Calculated properties

* Sr2BeSi2O7 (P-421m): r2SCAN meta-GGA unit cell volume (24 atoms) 300.5 Å³
* CuGa$_2$Ni$_5$ (Pbam, no. 55): r2SCAN meta-GGA cell volume V (16 atoms) 179.2 Å³
* zircon-type O$_4$SiZr: HSE06 hybrid DFT cell volume V (Z = 4) 261.4 Å³
* MgO$_6$Zn$_5$ (P$\bar{3}$m1, no. 164): rigid-ion Morse (force field) volume of the unit cell 109.6 Å³, number of atoms in the cell 12, volume per atom 9.130 Å³
* AgAl$_3$IrMo$_3$ (P3m1, no. 156): PET-OMAD-S (machine-learned potential) unit cell volume (8 atoms) 129.4 Å³, volume per atom 16.17 Å³
* half-Heusler AuErSn (F$\bar{4}$3m, no. 216): PET-OMat-S (machine-learned potential) unit cell volume 299.0 Å³, number of formula units Z 4
* Ge$_2$Ni$_3$Si (P3m1, no. 156): DFT (PBEsol) volume of the unit cell (12 atoms) 157.9 Å³
* O$_2$Th (P4$_2$/mnm, no. 136): DFT-LDA volume of the conventional unit cell 100.2 Å³, number of atoms in the cell 6, volume per atom 16.70 Å³
* orthorhombic B$_2$Os (Pmmn, no. 59): r2SCAN meta-GGA volume of the conventional unit cell (Z = 2) 54.90 Å³
* F$_2$Hg$_3$Se$_2$ (I2$_1$3, no. 199): r2SCAN+D4 cell volume V 587.4 Å³, number of atoms in the cell 28
* Ag$_2$Al$_4$CuIr (P3m1, no. 156): DFT (PBEsol) unit cell volume 124.6 Å³, number of formula units Z 1
* BaBr$_4$Pb (P$\bar{1}$, no. 2): r2SCAN+rVV10 volume of the conventional unit cell (6 atoms) 228.6 Å³, volume per atom 38.10 Å³
* PdSe$_2$Ti$_6$ (P$\bar{6}$2m, no. 189): HSEsol unit cell volume 140.3 Å³, number of formula units Z 1
* TaTe$_4$Zr (P$\bar{3}$m1, no. 164): DFT-LDA unit cell volume 155.1 Å³, number of formula units Z 1
* 2H-WTe2 (P63/mmc): DFT-LDA cell volume (6 atoms) 143.3 Å³
* ordered Mg$_{0.5}$Zn$_{0.5}$ (Pm$\bar{3}$m, no. 221): DFT-LDA cell volume V (2 atoms) 32.53 Å³
* SeTeTi (P3m1, no. 156): PBE+D3(BJ) cell volume V (Z = 1) 68.91 Å³
* vacancy-ordered double perovskite Br$_6$PdRb$_2$: SevenNet-l3i5+D3(BJ) (machine-learned potential) unit cell volume (36 atoms) 1121 Å³
* ordered Ge$_{0.125}$Si$_{0.875}$ (P3m1, no. 156): DFT (PBEsol) conventional cell volume (8 atoms) 162.5 Å³, volume per atom 20.32 Å³
* F$_6$HRuTl (P1, no. 1): r2SCAN meta-GGA unit cell volume 137.2 Å³, number of atoms in the cell 9
* Al$_2$H$_3$O$_9$P$_3$ (P6$_3$/m, no. 176): MACE-MPA-0 (machine-learned potential) unit-cell volume (34 atoms) 400.5 Å³
* ordered Cd$_{0.25}$Zn$_{0.75}$O (P3m1, no. 156): DFT (PBEsol) cell volume V (16 atoms) 205.6 Å³
* Ca$_5$Ga$_2$ (C2/c, no. 15): r2SCAN meta-GGA unit cell volume 916.2 Å³, number of formula units Z 4
* Ca3Mg2Li2P4 (P-3m1): MACE-MPA-0+D3(BJ) (machine-learned potential) cell volume V 212.5 Å³, number of formula units Z 1
* CsMoO$_3$ (P2$_1$/m, no. 11): PET-OMat-S (machine-learned potential) unit cell volume (10 atoms) 259.1 Å³
* elpasolite Br$_6$Cs$_2$NaY: DFT (PBEsol) cell volume V 1412 Å³, number of atoms in the cell 40, volume per atom 35.31 Å³
* skutterudite LaRu$_4$Sb$_{12}$: r2SCANh unit cell volume 804.4 Å³, number of atoms in the cell 34
* Al1 Bi3 Ga3 In1 Sb2 (P1): PET-OMat-S (machine-learned potential) cell volume (Z = 1) 334.1 Å³
* CNS$_2$Sc$_4$ (P2/m, no. 10): r2SCAN+D3(BJ) unit cell volume 116.1 Å³, number of atoms in the cell 8
* Na2LiPb (P63/mmc): r2SCAN meta-GGA unit cell volume 222.8 Å³, number of atoms in the cell 8
* Ge$_4$V$_5$ (Pnma, no. 62): DFT (PBEsol) conventional cell volume 498.6 Å³, number of atoms in the cell 36
* HfSnO4 (Cmmm): WC cell volume V 148.3 Å³, number of atoms in the cell 12, volume per atom 12.36 Å³